r2SCAN run on Y2PdPt5 in Pbam finished: field gradient Vzz (Y) = -0.87 ×10²¹ V/m², field gradient's asymmetry (Y) = 0.12, field gradient Vzz (Pd) = -7.31 ×10²¹ V/m², field gradient's asymmetry (Pd) = 0.05, quadrupole coupling size (Pd) = 117 MHz, highest NQR line (Pd) = 35.0 MHz
r2SCAN run on MgSnSe2 in R-3m finished: field gradient Vzz (Se) = 3.08 ×10²¹ V/m², field gradient's asymmetry (Se) = 0.00